Calculated properties

At the r2SCAN+rVV10 with HSE06 band edges level, Nb incorporated on the Hf sublattice (Nb_Hf) in 1T-HfSe2 shows an emission width at 300 K (electron capture at charge +1) of 0.27 eV. At the r2SCAN with HSE06 band edges level, a missing Hf atom (V_Hf) in orthorhombic-I HfO2 (space group Pbca) shows an emission width at 300 K (electron capture at charge -3) of 0.74 eV. According to r2SCAN with HSE06 band edges, Co incorporated on the Mg sublattice (Co_Mg) in antiperovskite BiMg3N has an emission width at 300 K (hole capture at charge -1) of 0.31 eV. According to r2SCAN with HSE06 band edges, a Si-on-N antisite (Si_N) in chalcopyrite BeSiN2 (space group I-42d) has an emission width at 300 K (hole capture at charge -1) of 0.60 eV. According to r2SCAN with HSE06 band edges, As vacancy in Ca3AsN (space group Pnma) (remark: further charges may be stable) has an emission width at 300 K (electron capture at charge +2) of 0.36 eV. According to r2SCAN+rVV10 with HSE06 band edges, a missing Se atom (V_Se) in antifluorite Na2Se (space group Fm-3m) (remark: further charges may be stable) has an emission width at 300 K (electron capture at charge +2) of 0.45 eV. According to r2SCAN with HSE06 band edges, a Sm substitutional on Ag in alpha-AgI3O8 (site 2b at 0.5 0 0.03) (remark: further charges may be stable) has an emission width at 300 K (electron capture at charge +1) of 0.61 eV. At the r2SCAN+rVV10 with HSE06 band edges level, a Sr-on-Sn antisite (Sr_Sn) in SnSr2S4 (space group Ama2) shows an emission width at 300 K (electron capture at charge +2) of 0.70 eV. According to r2SCAN with HSE06 band edges, the H interstitial (H_i) in zircon-type ScAsO4 (space group I4_1/amd) (remark: further charges may be stable) has an emission width at 300 K (hole capture at charge -1) of 1.03 eV. According to HSE06, F incorporated on the O sublattice (F_O) in tetragonal TiPbO3 (Wyckoff 1b, (x, y, z) = (0.5, 0.5, 0.84)) (remark: further charges may be stable) has an emission width at 300 K (hole capture at charge 0) of 0.71 eV. According to DD-RSH-CAM, the Fe interstitial (Fe_i) in AlN has an emission width at 300 K (hole capture at charge 0) of 0.77 eV. At the r2SCAN with HSE06 band edges level, Al on Mg's site in BiMgVO5 (space group P21/c) (remark: further charges may be stable) shows an emission width at 300 K (hole capture at charge 0) of 0.68 eV. According to r2SCAN with HSE06 band edges, a Tl-on-K antisite (Tl_K) in TlKO2 (space group R-3m) (remark: further charges may be stable) has an emission width at 300 K (hole capture at charge 0) of 0.43 eV. At the r2SCAN with HSE06 band edges level, the O self-interstitial (O_i) in α-V2Mg2O7 shows an emission width at 300 K (hole capture at charge -2) of 0.63 eV. According to r2SCAN with HSE06 band edges, N on O's site in kyanite (Al2SiO5) (space group P-1) (site 2i at 0.26 0.5 0.72) has an emission width at 300 K (electron capture at charge 0) of 0.83 eV. According to r2SCAN with HSE06 band edges, S incorporated on the N sublattice (S_N) in CrSr2N3 (space group P-1) (2i site at (0.13, 0.35, 0.74)) has an emission width at 300 K (electron capture at charge +1) of 0.41 eV.